Simulation summary

tetragonal Ta$_{8}$Mn in I4/mmm
functional: r²SCAN
D$_{calc}$: 15.9 g cm⁻³

germanium-tellurium-sulfur glass (16 at.% Ge, 50 at.% Te and 34 at.% S)
functional: r²SCAN+rVV10
remark: a learned potential made the glass; the alloy has partly unmixed
material density: 4.44 g cm⁻³